Calculated properties

GGA-PBE gives trigonal MgZnSeTe (space group No. 156) a cell volume of 114.6 Å³, a number of formula units Z of 1 and a volume per atom of 28.64 Å³.
r²SCAN gives orthorhombic PdNb$_{3}$ (space group No. 65) a unit-cell volume (8 atoms) of 136.8 Å³.
CHGNet 0.3.0 (machine-learned potential) gives thortveitite-type V$_{2}$Zn$_{2}$O$_{7}$ (remark: doubtful: it relaxed to a cell whose proportions differ from the given one's by over 8%) a unit cell volume of 279.0 Å³, a number of atoms in the cell of 22 and a volume per atom of 12.68 Å³.
r2SCAN+rVV10 predicts that monoclinic YCe$_{2}$Rb$_{3}$Te$_{6}$ (space group No. 12) has a unit cell volume (Z = 2) of 930.2 Å³.
r²SCAN gives Mg2Cd2ZnS5 (space group I-4m2) a unit cell volume of 461.4 Å³ and a number of atoms in the cell of 20.
r2SCAN+rVV10 gives tetragonal Ag$_{2}$KSbS$_{4}$ (space group No. 121) a unit cell volume of 393.6 Å³ and a number of atoms in the cell of 16.
PET-OMat-S (machine-learned potential) predicts that tetragonal NbHf$_{3}$O$_{8}$ (space group No. 115) has a unit cell volume (12 atoms) of 134.1 Å³.
TM predicts that cubic TaTi$_{3}$C (space group No. 221) has a unit cell volume of 74.38 Å³ and a number of formula units Z of 1.
PET-OMat-S (machine-learned potential) gives CaFe2P2 (space group I4/mmm) a cell volume of 144.5 Å³ and a number of atoms in the cell of 10.
GGA-PBEsol gives tetragonal Ga$_{3}$FeSc$_{4}$ (space group No. 123) a unit cell volume of 137.5 Å³, a number of atoms in the cell of 8 and a volume per atom of 17.19 Å³.
MACE-MPA-0 (machine-learned potential) predicts that trigonal NiCoRuSi$_{6}$ (space group No. 156) has a conventional cell volume of 124.4 Å³, a number of formula units Z of 1 and a volume per atom of 13.82 Å³.
r²SCAN predicts that monoclinic Ta$_{12}$Au$_{9}$PdN$_{10}$ (space group No. 6) has a unit-cell volume of 424.3 Å³ and a number of atoms in the cell of 32.
r²SCAN gives Ta2WB4 (space group Immm) a conventional cell volume (14 atoms) of 141.4 Å³.
HSE12+SOC predicts that tetragonal Zn$_{2}$SnCdTe$_{4}$ (space group No. 82) has a conventional cell volume (16 atoms) of 548.4 Å³.
r2SCAN+rVV10 gives monoclinic SrLiRbI$_{4}$ (space group No. 11) a unit cell volume (Z = 2) of 556.9 Å³.
GGA-PBE predicts that Ge4S2SeTe (space group Pmmm) has a unit-cell volume of 181.6 Å³ and a number of atoms in the cell of 8.